{"compound": "Ba2KPO", "space_group": "P4/mmm", "method": "DFT (PBEsol)", "unit cell volume (Z = 1) [Å³]": 135.9}
{"compound": "Zn6Cd6S9TeSe2", "space_group": "P31m", "method": "MACE-MPA-0 (machine-learned potential)", "unit cell volume (Z = 1) [Å³]": 589.6}
{"compound": "TaBi2SbO8", "space_group": "Immm", "method": "DFT (PBE)", "unit cell volume [Å³]": 351.7, "number of formula units Z": 2}
{"compound": "Pd13Be11Ga2", "space_group": "Immm", "method": "r2SCAN meta-GGA", "unit cell volume [Å³]": 611.5, "number of formula units Z": 2}